GeP$_{2}$(0 1 0) slab [Pbam], terminated by P over P and P by r2SCAN+rVV10 -> energy per unit area to cleave the crystal 22.2 meV/Å^2, direction-averaged surface stress (tensile positive) -0.1 N/m